Simulation summary

At the r2SCAN level, Tb₂GeB₂O₈ (#60) shows a vib. free energy (50 K) of 92 meV atom⁻¹, a vib. free energy (100 K) of 91 meV atom⁻¹, a vib. free energy (200 K) of 84 meV atom⁻¹, a vib. free energy (298 K) of 71 meV atom⁻¹, a vib. free energy (600 K) of 1 meV atom⁻¹ and a vib. free energy (1000 K) of -143 meV atom⁻¹.

According to GFN1-xTB (tight binding), ordered In₀.₅Ga₀.₅N (#160) has a lowest zone-center optical phonon frequency (negative if imaginary) of 52.84 1/cm.

At the r2SCAN level, a (103)-oriented surface of LaNiPtGa₂ (#129) (outermost layer NiGa, subsurface Pt) shows an E_vac − EF of 3.86 eV.

At the r2SCAN with HSE06 band edges level, a Sn-on-Mg antisite (Sn_{Mg}) in Mg₆SnO₈ (#225) (remark: further charges may be stable; The perfect crystal gains by a distortion that a defect or a carrier set off in another calculation, so it is probably unstable at 0 K, and these numbers are for the undistorted form) shows a (0/2+) level relative to the valence band maximum of 3.98 eV and a (0/2+) level's depth below the conduction band minimum of 1.59 eV.

According to HSE06, BHSe (#12) has a calculated energy band gap of 3.27 eV.

According to the study of adsorption in HSE06+D4 (starting from r2SCAN's structures), the (001) surface of Ta5GaB2 (I4/mcm) has a H adsorption energy (HSE06+D4) of -1.42 eV, an energy of adsorption of OH from the D4-corrected HSE06 hybrid functional of -2.62 eV and a HSE06-D4 adsorption energy of H relative to that of OH of 1.20 eV.

According to r2SCAN, Ba2CaMnSe4 (P21/m) has a maximum magnetic moment on an individual atom of 4.18 μ_B, a net magnetization of 0.00 T and a min(E_non-FM) − EFM of -48 meV per magnetic atom.

According to r2SCAN+U, Cs₂NpO₂F₄ (#12) has a magnitude of the spin contribution to the neptunium magnetic moment in the presence of SOC of 0.75 μ_B and a total ms (with SOC) of 0.93 μB per formula unit.

At the r2SCAN+rVV10 with HSE06 band edges level, Mg(0001) bonded to WO₃(010) (monoclinic tungsten trioxide type) shows an n-type SBH of -0.10 eV.

According to r2SCAN, RhPd₂Zn₃ (#123) has a maximum ρλ over the transport axes of 18.4 ×10⁻¹⁶ Ω m².

At the r2SCAN level, YRuH₅ (#71) shows a ⟨q_Bader⟩(Y) of 2.03 e, a ⟨q_Bader⟩(Ru) of 0.15 e and a ⟨q_Bader⟩(H) of -0.44 e.

At the r2SCAN+rVV10 level, Cs₂CaI₃Br (#71) shows a cesium 5p occupation number per atom of 6.0, a normalized first moment of the occupied Cs 5p projected density of states about the VBM of -7.05 eV, an iodine 5p occupation number per atom of 5.7, a normalized first moment of the occupied I 5p projected density of states about the VBM of -0.72 eV, a bromine 4p occupation number per atom of 5.8 and a normalized first moment of the occupied Br 4p projected density of states about the VBM of -1.68 eV.

At the r2SCAN+U level, La3VO6 (Cmc21) (at 600 K) shows a 3rd-order/2nd-order force ratio in percent for thermal displacements with classical statistics of 23, a four-phonon percentage of the total scattering rate of heat-carrying phonons of 13 and a percent of lattice heat conduction due to interband phonon tunneling of 36.

At the r2SCAN level, a (101̄1)-oriented surface of GdTi₆Sn₄ (#166) (outermost layer a half-occupied layer of Gd, subsurface TiSn) shows an E_vac − EF of 3.58 eV.

At the r2SCAN level, Ca₂Cu₂In (#15) shows a calcium 3d density of states at the Fermi energy per eV per calcium atom of 0.50, a copper 3d density of states at the Fermi energy per eV per copper atom of 0.12, an indium 5s density of states at the Fermi energy per eV per indium atom of 0.026 and an indium 5p density of states at the Fermi energy per eV per indium atom of 1.14.

At the r2SCAN level, NaEuGa₄ (#187) shows a europium 5d occupation number per atom of 1.9, a centre of gravity of the occupied Eu 5d states with respect to the Fermi energy of -2.81 eV, a europium 4f occupation number per atom of 6.8, a centre of gravity of the occupied Eu 4f states with respect to the Fermi energy of -0.36 eV, a gallium 4s occupation number per atom of 1.1 and a centre of gravity of the occupied Ga 4s states with respect to the Fermi energy of -6.28 eV.